DFT results

- CaCuSi₂ in P2₁/m: r²SCAN electrons per atom (filled shells, Cu 3d) 9.7, band centre from the Fermi level (filled shells, Cu 3d) -3.85 eV, electrons per atom (filled shells, Si 3p) 3.4, band centre from the Fermi level (filled shells, Si 3p) -3.40 eV
- ordered Hf₀.₂₅Ti₀.₇₅As in P3m1: r²SCAN permittivity at 633 nm (ε1) 2.1, permittivity at 633 nm (ε2) 16
- Pd₅Ga₆ in Immm: r²SCAN formation energy -0.53 eV/atom
- La4SbO4I in Cmmm: DD-r2SCANH with spin-orbit coupling excess of the least direct gap over the band gap by DD-r2SCANH 0.05 eV